formula, space group, system, theory, remark, result, measured
beta-Si3N4, P63/m, Zr on Si's site, HSE06, -, charge-state transition level (0/−) referenced to the VBM 4.48 eV; charge-state transition level (0/−) under the CBM 1.29 eV, -
La₄Ni₄As₂SbP, Imm2, -, vdW-DF2, doubtful: the cell and its end members may not have kept one structure, mixing energy relative to La₂Ni₂AsP and La₂Ni₂AsSb in the P-6m2 structure -2.458 meV atom⁻¹, -
CdCl2-type NiCl2, R-3m, -, LDA, -, ΔHf -0.76 eV atom⁻¹, "formation enthalpy = -75.5 kcal/mol, or -1.09 eV/atom (298 K)"
La₆IrIn₃, Pnnm, -, r2SCAN, -, Drude plasma frequency 1.77 eV; r.m.s. Fermi speed 2.26 ×10⁵ m/s; interconnect figure of merit ρλ 38.1 ×10⁻¹⁶ Ω m²; smallest principal plasma frequency 1.68 eV; maximum plasma frequency 1.87 eV; electrical resistivity times electron mean free path (ρ·λ) for transport along the best axis 36.6 ×10⁻¹⁶ Ω m², -
CuRu₂O₆, P4₂/mnm, -, HSE06, -, computed band-gap energy 0.91 eV, -
Am₂O₂Cl, P-3m1, -, r2SCAN, -, imaginary part of the dielectric constant due to interband transitions at 3 eV 2.2; imaginary part of the dielectric constant due to interband transitions at 5 eV 1.7, -
ZrRuSn, P4/nmm, -, r2SCAN, -, electric field gradient Vzz at Zr -1.90 ×10²¹ V/m²; asymmetry parameter of the electric field gradient at Zr 0.00; absolute value of the nuclear quadrupole coupling constant of zirconium 8.07 MHz; maximum zirconium nuclear quadrupole resonance (NQR) frequency 2.42 MHz; electric field gradient Vzz at Ru -4.76 ×10²¹ V/m²; asymmetry parameter of the electric field gradient at Ru 0.00, -
ScHf₂Sn(001) surface, P4/mmm, -, r2SCAN, -, specific surface energy 1.44 J m-2, -
SrCl₂(110) (Fm-3m)/GeAsSe(001) (Pnna) interface, -, -, r2SCAN+rVV10, -, work of separation (WoS) 0.244 J m-2; shortest nearest-neighbor distance across the interface 3.49 Å; interface dipole -0.0453 eV, -
C9H10ClNO3, Cc, -, r2SCAN+rVV10, -, energy separation ΔE to the next valence band 0.00 eV, -
Y3Rh5Ga2, P4/mbm, -, r2SCAN, "metallic, and in good metals electrons carry most of the heat", "ratio of bulk to shear moduli (K/G) 2.38; compressional wave velocity 4.95 km/s; shear-wave speed cs 2.57 km/s; mean sound velocity vm 2.87 km/s; Debye temperature θD 327 K; κL,min 0.82 W m-1 K-1", -
CuAlₓFe₁₋ₓS₂ (x = 0.75), I-42d, random solid solution, r2SCAN, -, site-averaged size of the atomic-sphere spin moment on iron 3.45 μB, -
Bi₅SbTe₉, Cm, -, r2SCAN+D3(BJ), -, harmonic mean of the directional hole effective masses 0.187 m_0, -
MgHfAu₄(11-2) surface, C2/m, -, r2SCAN, -, work function 4.57 eV, -
Ni₅Ge, Cmme, -, r2SCAN, -, magnetic moment per atom 0.00 μB/atom, -
Ga₂GeO₅, Cmcm, "Ga-on-Ge antisite (Ga_Ge), in the growth that favours it most", r2SCAN with HSE06 band edges, -, "formation energy (charge +2, Fermi level at VBM) -0.10 eV; formation energy (charge +1, Fermi level at VBM) 0.70 eV; formation energy (charge 0, Fermi level at VBM) 1.68 eV; formation energy (charge -1, Fermi level at VBM) 3.05 eV", -
B1 indium mononitride, -, negative charge carriers (e⁻), r2SCAN with spin–orbit coupling, "The undoped crystal's own electrons and holes change the coefficient by 10 μV/K or more up to 10¹⁸ per cm³ at 600 K and up to 10¹⁹ at 900 K, and the second set's often at heavier doping and lower temperature too. Those values hang on the gap, and on giving electrons and holes the same relaxation time. r2SCAN usually makes a gap too narrow. HSE06 gives these bands a gap of 0.96 eV", maximum power factor per unit relaxation time (PF/τ) for Seebeck magnitudes ≥ 100 μV/K at 900 K 5.7 ×10¹⁰ W/(m K² s), -
Tl₂BiScTe₄, P2/m, -, r2SCAN+rVV10, -, energy separation ΔE to the next valence band 1.09 eV, -
In₃AsTeSe₂, Cm, -, r2SCAN with spin–orbit coupling, "The undoped crystal's own electrons and holes change the coefficient by 10 μV/K or more up to 10¹⁹ per cm³ at 900 K, and the second set's often at heavier doping and lower temperature too. Those values hang on the gap, and on giving electrons and holes the same relaxation time. r2SCAN usually makes a gap too narrow. HSE06 gives these bands a gap of 1.10 eV", undoped electrical conductivity over relaxation time along the best-conducting direction at 600 K 0.0077 ×10¹⁸ per Ω m s; undoped electrical conductivity over relaxation time along the best-conducting direction at 900 K 0.13 ×10¹⁸ per Ω m s; second-largest principal value of intrinsic σ/τ at 600 K 0.0050 ×10¹⁸ per Ω m s; second-largest principal value of intrinsic σ/τ at 900 K 0.084 ×10¹⁸ per Ω m s; lowest principal conductivity over scattering time at 600 K without doping 0.0038 ×10¹⁸ per Ω m s; lowest principal conductivity over scattering time at 900 K without doping 0.063 ×10¹⁸ per Ω m s, -
Sc₂CoIr₃Si₄, P-4m2, -, r2SCAN, -, ΔHf -0.92 eV atom⁻¹, -
Cs3Au2Br, P4/mmm, "(110) surface, 11.9 Å film", HSE06, -, computed band-gap energy 2.38 eV, -
CsMg₄PAs₂, P4/mmm, -2% biaxial strain in the (100) plane, r2SCAN+SOC, -, "elastic strain energy 5.047 meV atom⁻¹; average in-plane normal stress (+ tensile, − compressive) -1.590 GPa", -
BiInO₄, Cmmm, -, r2SCAN+rVV10, -, magnetic moment per atom 0.00 μB/atom, -
SrCdO₂, P3₁21, -, MACE-MPA-0 (machine-learned potential), -, lowest optical-branch frequency at the BZ center (negative for an imaginary mode) 27.57 cm-1, -
KGaGeO4, I-4, -3% uniaxial strain along [110], r2SCAN, -, length of lattice vector c 22.97 Å; calculated density 3.569 g/cc; average nearest-neighbor distance 1.876 Å; minimum distance from Ge to its nearest neighbors 1.719 Å; longest Ge bond length in the first coordination shell 1.803 Å; average strain perpendicular to the loading direction 1.132 %, -
Au₆Ge₂Sb, C2/m, -, r2SCAN, -, Drude plasma frequency 6.43 eV; r.m.s. Fermi speed 9.52 ×10⁵ m/s; interconnect figure of merit ρλ 12.0 ×10⁻¹⁶ Ω m²; smallest principal plasma frequency 6.28 eV; maximum plasma frequency 6.52 eV; electrical resistivity times electron mean free path (ρ·λ) for transport along the best axis 11.7 ×10⁻¹⁶ Ω m², -
PuBrF₆, C2/m, -, r2SCAN+rVV10, -, "computed smallest direct band-gap energy Eg,dir 0.86 eV; computed energy gap including spin-orbit interaction 0.86 eV", -
Nb₂Pd₄InGa, Pmmm, -, SevenNet-l3i5 (machine-learned potential), -, lowest optical-branch frequency at the BZ center (negative for an imaginary mode) -79.55 cm-1, -
CdCl2-type cadmium dibromide, -, at 300 K, r2SCAN+rVV10, -, median group velocity vg of the heat carriers in the direction of maximum thermal conductivity 1.4 km/s; median relaxation time τ of the heat carriers in the direction of maximum thermal conductivity 7.0 ps, -
SrGa₂Ge₂O₈, P2₁/c, "vacant Ga site (Va_Ga), site 4e at 0.43 0.08 0.73, in the growth that favours it most", r2SCAN with HSE06 band edges, further charges may be stable, "formation energy (charge +3, Fermi level at VBM) 2.66 eV; formation energy (charge +2, Fermi level at VBM) 2.54 eV; formation energy (charge +1, Fermi level at VBM) 3.71 eV; formation energy (charge 0, Fermi level at VBM) 5.78 eV; formation energy (charge -1, Fermi level at VBM) 7.94 eV; formation energy (charge -2, Fermi level at VBM) 11.11 eV", -
manganous sulfide (MnS), P-3m1, -, r2SCAN+rVV10, -, calculated density 3.61 g/cc; energy relative to competing phases 51 meV atom⁻¹; atomisation energy per atom 4.32 eV atom⁻¹, "MnS (Fm-3m): density = 4 g/cm³, cohesive energy = 773.7 kJ/mol (298.15 K, atomisation enthalpy at 298 K)"
"glassy SiAlOxNy (Si:Al = 95:5, O:N = 50:50)", -, -, r2SCAN+rVV10, a learned potential made the glass, mass density (ρ) 2.80 g/cc, -